Simulation summary

Formula, Space group, Case, Functional, Remark, Result
carbon substituting for germanium at the Al(001)/Ge(001) interface, -, at a coverage of 1.55 × 10¹⁴ atoms cm⁻², DFT-r2SCAN, another sort of site lies lower; an idealized interface; this method failed its lab check, "energy difference, interfacial interstitial minus principal interface site -0.83 eV; energy of an interstitial in bulk Al relative to the main interface site -0.20 eV"
YRhBi2, "C2/m, no. 12", "Rh-site Ag, 1 out of 8", DFT-PBEsol, -, substitution energy E_sub 0.72 eV
RuAs4, "C222_1, no. 20", -, DFT-HSE06, -, crystal density 7.150 g/cm³; mean nearest-neighbour distance 2.414 Å; lattice constant a 5.500 Å; b 11.23 Å; lattice parameter c 6.026 Å; mean distance between the arsenic site and the 4 closest atoms 2.470 Å
orthorhombic copper cadmium germanium selenide, -, "Cu on the Cd site, in the growth regime where the defect forms most readily", r2SCAN with HSE06 band edges, -, energy of defect formation with the Fermi level at the gap centre 0.32 eV
Sr2Co(PO4)2, "P2_1/c, no. 14", -, r2SCAN+U, -, magnetization M 0.08 μ_B/atom
SrInF5, "C2/c, no. 15", electrons, HSE06 + spin-orbit coupling, -, thermopower at 300 K for a doping level of 1e+18 cm⁻³ -430 μV K⁻¹; thermopower at 300 K for a doping level of 1e+19 cm⁻³ -237 μV K⁻¹; thermopower at 300 K for a doping level of 1e+20 cm⁻³ -82 μV K⁻¹
K2TcI4Br2, "C2/m, no. 12", -, DFT-HSE06, -, calculated bandgap 1.89 eV
Ba2Pd3Ga, "Cmcm, no. 63", -, DFT-r2SCAN, -, mean Bader charge on barium atoms 1.19 e; mean Bader charge on palladium atoms -0.92 e; mean Bader charge on gallium atoms 0.37 e